Computed values

With r²SCAN+rVV10, we obtain for C13H17N7O [P-1] a unit-cell volume of 667.3 Å³, a number of atoms in the cell of 76 and a volume per atom of 8.780 Å³. With PBE0, we obtain for Sr$_{6}$Ba$_{23}$LiO$_{30}$ [P1, No. 1] a unit-cell volume of 1212 Å³ and a number of formula units Z of 1. With DFT (PBEsol), we obtain for Ag$_{3}$NiCo$_{4}$ [R-3m, No. 166] a unit-cell volume (hexagonal axes, Z = 3) of 309.1 Å³ and a volume per atom of 12.88 Å³. With DFT (PBEsol), we obtain for FeB$_{4}$ [Pnnm, No. 58] a unit-cell volume (10 atoms) of 70.69 Å³. Calculations on ZnCd$_{4}$S$_{5}$ [I-4m2, No. 119] with rev-vdW-DF2 yield a unit-cell volume of 490.8 Å³ and a number of atoms in the cell of 20. With r2SCAN meta-GGA, we obtain for Hg$_{4}$Se$_{3}$Te [Cm, No. 8] a unit-cell volume of 495.9 Å³ and a number of formula units Z of 2. With r2SCAN meta-GGA, we obtain for CuMnTeI [I212121] a unit-cell volume of 474.4 Å³ and a number of atoms in the cell of 16. Calculations on CoTaHfSi$_{2}$ [I-4m2, No. 119] with DFT-LDA (remark: doubtful) yield a unit-cell volume (Z = 2) of 148.6 Å³ and a volume per atom of 14.86 Å³. Calculations on Ag$_{2}$CaLi$_{2}$As$_{2}$ [R-3m, No. 166] with mBEEF yield a unit-cell volume (hexagonal axes, 21 atoms) of 393.9 Å³. Calculations on ZnCd$_{3}$Se$_{4}$ [Amm2, No. 38] with PET-OMat-S (machine-learned potential) yield a unit-cell volume of 452.2 Å³, a number of formula units Z of 2 and a volume per atom of 28.26 Å³. With r2SCAN meta-GGA, we obtain for Rh$_{3}$BaP$_{2}$ [C2/m, No. 12] a unit-cell volume of 448.3 Å³ and a number of atoms in the cell of 24. Calculations on ScYSi [I4/mmm, No. 139] with DFT (PBEsol) yield a unit-cell volume (Z = 4) of 265.1 Å³.